Computed values

1. rhombohedral Nb₄N₃ (niobium nitride) [R-3m, No. 166]: SOGGA unit cell volume (hexagonal axes, 21 atoms) 244.7 Å³
2. orthorhombic Pd₂SeO [Fmmm, No. 69]: LDA unit cell volume 509.6 Å³, number of atoms in the cell 32
3. Ni12Ge3Te2 [I4mm]: r2SCAN+rVV10 unit cell volume (Z = 2) 428.4 Å³
4. monoclinic intermetallic Mg₁₀GaBi [C2, No. 5]: PBE+D3(BJ) unit cell volume (24 atoms) 521.9 Å³
5. orthorhombic Cd₃ZnSTe₃ [Amm2, No. 38]: HSE06 unit cell volume 497.7 Å³, number of formula units Z 2
6. orthorhombic Ba₂FeO₃ (barium iron oxide) [Immm, No. 71]: LDA unit cell volume (12 atoms) 191.0 Å³, volume per atom 15.92 Å³
7. CuAu-ordered CuInS₂ [P-4m2, No. 115]: HSE06 unit cell volume 85.78 Å³, number of atoms in the cell 4
8. rock-salt CaS [Fm-3m, No. 225]: PBE unit cell volume 185.7 Å³, number of atoms in the cell 8
9. orthorhombic PtAsO₂F₆ [Cmmm, No. 65]: vdW-DF2 unit cell volume 283.0 Å³, number of formula units Z 2
10. orthorhombic intermetallic CsRbAuBi [Ama2, No. 40]: PBEsol unit cell volume (16 atoms) 646.5 Å³, volume per atom 40.41 Å³
11. rhombohedral Zr₅Se₈ (zirconium selenide) [R-3m, No. 166]: PBEsol unit cell volume (hexagonal axes) 892.6 Å³, number of formula units Z 3
12. orthorhombic intermetallic Ti₆WIr₅ [Cmmm, No. 65]: PBEsol unit cell volume (Z = 2) 352.1 Å³